suredaite (PbSnS3), electron carriers / r2SCAN + SOC (remark: The undoped crystal's own electrons and holes change the coefficient by 10 μV/K or more up to 10¹⁸ per cm³ at 900 K, and the second set's often at heavier doping and lower temperature too. Those values hang on the gap, and on giving electrons and holes the same relaxation time. r2SCAN usually makes a gap too narrow. HSE06 gives these bands a gap of 1.56 eV) / Seebeck coefficient at 300 K (doping 1e+18 per cm³): -570 μV/K / Seebeck coefficient at 300 K (doping 1e+19 per cm³): -374 μV/K / Seebeck coefficient at 300 K (doping 1e+20 per cm³): -193 μV/K / Seebeck coefficient at 300 K (doping 1e+21 per cm³): -56 μV/K
CdHg4Zn3Te8 in P3m1 / DFT (PBEsol) / elastic constant C44: 13.54 GPa / Poisson's ratio (Hill average): 0.338 / longitudinal speed of sound in a polycrystal: 3.061 km/s / transverse speed of sound in a polycrystal: 1.515 km/s / elastic Debye temperature: 159.5 K
PbPtF6 in R-3m / r2SCAN shifted to the HSE06 gap / onset of direct absorption at 1 per μm: 4.51 eV / calculated onset above band gap: 0.65 eV / onset of direct absorption at 10 per μm: 6.78 eV / direct absorption at 589 nm: 0.00 per μm / efficiency of an ideal solar cell 0.5 μm thick by direct absorption: 0.0 %
Pt2FeAl in Pmmn / r2SCAN meta-GGA / states at Fermi level with spin-orbit coupling: 0.40 per eV per atom / cohesive energy with spin-orbit coupling: 5.28 eV/atom